{"formula": "Ga4AlSbAs4", "sg": "R3m", "xc": "hybrid DFT (HSE06)", "conventional cell volume (hexagonal axes) [Å³]": 723.4, "number of formula units Z": 3, "volume per atom [Å³]": 24.11}
{"formula": "Pb4SSe3", "sg": "R-3m, no. 166", "xc": "PET-MAD-S 1.6 (machine-learned potential)", "conventional cell volume (hexagonal axes, 24 atoms) [Å³]": 692.5}
{"formula": "Ti2NbCN2", "sg": "I4mm, no. 107", "xc": "DFT (PBEsol)", "conventional cell volume [Å³]": 119.3, "number of atoms in the cell": 12}
{"formula": "Li2ZnFe(PO4)2", "sg": "P2_1/m, no. 11", "xc": "r2SCAN+U", "conventional cell volume (28 atoms) [Å³]": 285.9, "volume per atom [Å³]": 10.21}
{"formula": "Y5B2", "sg": "P-3m1, no. 164", "xc": "DFT (r2SCAN)", "conventional cell volume (Z = 1) [Å³]": 190.1, "volume per atom [Å³]": 27.16}
{"formula": "Rb2Cu2SeTe", "sg": "P4mm, no. 99", "xc": "DFT (PBEsol)", "conventional cell volume [Å³]": 157.0, "number of atoms in the cell": 6, "volume per atom [Å³]": 26.16}
{"formula": "beryllium diphosphate", "sg": "C2/m, no. 12", "xc": "r2SCAN+rVV10", "conventional cell volume [Å³]": 276.1, "number of atoms in the cell": 22, "volume per atom [Å³]": 12.55}
{"formula": "epsilon-Bi2O3", "sg": "Pccn", "xc": "PET-OMAD-S+D3(BJ) (machine-learned potential)", "conventional cell volume (Z = 4) [Å³]": 325.7}
{"formula": "GaSb3STe5", "sg": "R3m, no. 160", "xc": "rVV10", "conventional cell volume (hexagonal axes) [Å³]": 929.6, "number of formula units Z": 3}
{"formula": "rubidium metavanadate", "sg": "Pbcm, no. 57", "xc": "DFT (r2SCAN)", "conventional cell volume (20 atoms) [Å³]": 344.2}
{"formula": "Ca3SnH2", "sg": "Cmcm, no. 63", "xc": "DFT (r2SCAN)", "conventional cell volume (Z = 4) [Å³]": 526.6}
{"formula": "Zr2CoRuSi2", "sg": "C2/m, no. 12", "xc": "hybrid DFT (HSE06)", "conventional cell volume (12 atoms) [Å³]": 182.7}
{"formula": "MgSnS3", "sg": "R3m, no. 160", "xc": "rev-vdW-DF2", "conventional cell volume (hexagonal axes, Z = 3) [Å³]": 321.6, "volume per atom [Å³]": 21.44}
{"formula": "YZnWO5", "sg": "Pbam, no. 55", "xc": "DFT (r2SCAN)", "conventional cell volume (32 atoms) [Å³]": 385.9}
{"formula": "TiNbCN", "sg": "P-6m2, no. 187", "xc": "DFT (PBE)", "conventional cell volume [Å³]": 49.14, "number of atoms in the cell": 4, "volume per atom [Å³]": 12.28}
{"formula": "Cu2CdTiSe4", "sg": "Fmm2", "xc": "DFT (r2SCAN)", "conventional cell volume [Å³]": 746.5, "number of formula units Z": 4, "volume per atom [Å³]": 23.33}
{"formula": "SnWO5", "sg": "P4/nmm, no. 129", "xc": "r2SCAN+rVV10", "conventional cell volume [Å³]": 190.5, "number of atoms in the cell": 14, "volume per atom [Å³]": 13.61}
{"formula": "Hf5Ru", "sg": "P4/mmm, no. 123", "xc": "DFT (r2SCAN)", "conventional cell volume [Å³]": 122.3, "number of atoms in the cell": 6}
{"formula": "LaBiFe2O6", "sg": "R32, no. 155", "xc": "DFT (PBEsol)", "remark": "doubtful", "conventional cell volume (hexagonal axes) [Å³]": 334.9, "number of atoms in the cell": 30, "volume per atom [Å³]": 11.16}
{"formula": "HfNb2Ir9", "sg": "P-3m1, no. 164", "xc": "SevenNet-0 (machine-learned potential)", "conventional cell volume [Å³]": 183.5, "number of formula units Z": 1}
{"formula": "B19 TiAu", "xc": "DFT (PBEsol)", "conventional cell volume (Z = 2) [Å³]": 64.94, "volume per atom [Å³]": 16.24}
{"formula": "In3NP2", "sg": "P3m1, no. 156", "xc": "PET-OMat-S (machine-learned potential)", "conventional cell volume (6 atoms) [Å³]": 137.0}
{"formula": "Ra2YBiO6", "sg": "Fm-3m, no. 225", "xc": "DFT (r2SCAN)", "conventional cell volume [Å³]": 655.2, "number of atoms in the cell": 40}
{"formula": "zinc-blende mercury(II) telluride", "xc": "PET-MAD-S 1.6 (machine-learned potential)", "conventional cell volume [Å³]": 284.7, "number of atoms in the cell": 8, "volume per atom [Å³]": 35.59}
{"formula": "Mo4Be3B5", "sg": "P6_3/mmc, no. 194", "xc": "DFT (LDA)", "conventional cell volume (Z = 2) [Å³]": 211.7}
{"formula": "Na2Ga7Ge", "sg": "P-4m2, no. 115", "xc": "r2SCAN+rVV10", "conventional cell volume [Å³]": 196.9, "number of atoms in the cell": 10}
{"formula": "GeSb4STe6", "sg": "P-3m1, no. 164", "xc": "r2SCAN+rVV10", "conventional cell volume (Z = 1) [Å³]": 366.2}
{"formula": "Zr3Ti5N4", "sg": "Imm2, no. 44", "xc": "DFT (r2SCAN)", "conventional cell volume [Å³]": 329.4, "number of atoms in the cell": 24, "volume per atom [Å³]": 13.73}
{"formula": "CuMoF6", "sg": "R-3, no. 148", "xc": "PET-OMat-S (machine-learned potential)", "conventional cell volume (hexagonal axes, Z = 3) [Å³]": 333.0}
{"formula": "lanthanum trialuminide", "sg": "Cmcm, no. 63", "xc": "DFT (r2SCAN)", "conventional cell volume (Z = 4) [Å³]": 362.1}
{"formula": "SnGe2Se6", "sg": "C2/m, no. 12", "xc": "rVV10", "conventional cell volume (18 atoms) [Å³]": 446.0}
{"formula": "MgZnBi4Se8", "sg": "R3m", "xc": "DFT (r2SCAN)", "conventional cell volume (hexagonal axes) [Å³]": 1230, "number of atoms in the cell": 42}